DFT results

We ran r²SCAN+U on NiCuLa₂O₆ in R3̄, no. 148 and found that its D(E_F) is 0.14 per eV per atom.
We ran HSE06 hybrid DFT on VLi₂I₃F in Immm, no. 71 and found that its net spin moment is 0.43 μB per atom.
When Sc₂TmTl₃Te₆ in C2/m, no. 12 is calculated with r²SCAN+rVV10 (remark: 4f levels left out), the energy above the hull (EAH) is 2 meV per atom, the volumetric mass density is 7.12 g/cm3 and the DFT+SOC formation energy is -1.084 eV per atom.
We ran DFT (PBEsol) on K₂Cs₂OIBr in I4mm, no. 107 (in the unit cell of Cs₂Rb₂OIBr) and found that its static dielectric constant κ is 10.1.
When a Ca interstitial in CaB₄S₇ in Pmn2₁, no. 31 is calculated with r²SCAN with HSE06 band edges, the E_ZPL (hole capture, initial charge +1) is 2.81 eV, the Franck-Condon shift d_FC for capture of a hole by a center of charge +1 is 0.20 eV, the average vibrational quantum for hole capture by a center of charge +1 is 44 meV, the Huang–Rhys factor (lower bound) for hole capture in the +1 charge state is 4.6, the classical NMP hole-capture barrier (initial charge state +1) is 8.44 eV and the free-to-bound emission peak (radiative hole capture, initial q = +1) is 2.61 eV.
We ran r2SCAN meta-GGA on AlGaIr₂Mn₂Ti₂ in C222, no. 21 and found that its atomic volume is 14.4 Å³/atom.
When Pd₂GdSi₂ in I4/mmm, no. 139 ([001] axis strained uniaxially by -1.5%) is calculated with PBEsol+U, the net spin moment is 1.43 μB per atom.
When S at the O position complexed with interstitial H in zinc(II) oxide is calculated with HSE06 hybrid DFT (remark: shallow levels aren't counted), the q (only stable state) is 1 e.
When Cu3P2Se8 in P-3m1 is calculated with r²SCAN+rVV10, the energy above the hull (EAH) is 71 meV per atom, the E_coh per atom is 3.23 eV per atom and the volumetric mass density is 4.71 g/cm3.
We ran r2SCAN meta-GGA on GaPd₆La₂ in P3̄m1, no. 164 and found that its Ga 4s electron count per atom (filled states) is 1.2, its barycentre of the filled part of the Ga 4s band referenced to the Fermi energy is -7.12 eV, its Ga 4p electron count per atom (filled states) is 2.0 and its barycentre of the filled part of the Ga 4p band referenced to the Fermi energy is -3.57 eV.
We ran r2SCAN meta-GGA on RhCr₃ in Pm3̄n, no. 223 (remark: With all its spins parallel, the crystal lies 283 meV per spin above this order in r2SCAN, which is far less than in the model. So its spins don't follow the model, and none of these values can be relied on) and found that its asymptotic Curie temperature is -3380 K.
We ran r2SCAN meta-GGA on Re₃ON in P6₃mc, no. 186 and found that its volumetric mass density is 14.97 g/cm3, its decomposition energy ΔE_d (compound minus competing phases) is 141 meV per atom, its E_coh per atom is 6.47 eV per atom and its density of states at the Fermi energy is 0.58 per eV per atom.
When CoPt2Cu3 in Pmmm is calculated with DFT (PBEsol), the ΔE_f is -0.07 eV per atom.
We ran r2SCAN meta-GGA on GaIrFe₂ in P4/mmm, no. 123 and found that its absolute local spin moment on Fe including SOC is 2.97 Bohr magnetons, its absolute local spin moment on Ir including SOC is 0.41 Bohr magnetons and its total spin magnetic moment with spin-orbit coupling is 6.08 μB per formula unit.
We ran HSE06 hybrid DFT on PSe(1 0 0) in P2₁/c, no. 14 (outermost layer Se, subsurface PSe, from the bulk band edges) and found that its surface EA is 3.05 eV.
We ran r2SCAN meta-GGA on Ba2YInO5 in Cmc21 (at 600 K) and found that its phonon thermal conductivity is 1.4 W/(m K), its isotopically pure lattice thermal conductivity is 1.4 W/(m K), its lattice thermal conductivity κ_L for 100 nm grains is 1.3 W/(m K), its lattice thermal diffusivity is 0.60 mm²/s, its volumetric specific heat at constant volume is 2.39 MJ/(m³ K) and its anharmonic linewidth/frequency (heat-capacity-weighted, %) is 7.7.